Computed values

sodium neodymium bismuth iodide NaNdBiI (P4/mmm) / PBE (remark: doubtful: the run may have ended in a false, metastable or unconverged electronic or spin state) / unit cell volume (Z = 1): 140.9 Å³
cesium zinc chloride Cs$_{3}$ZnCl$_{5}$ (I4/mcm) / r2SCAN / unit-cell volume: 1247 Å³ / number of formula units Z: 4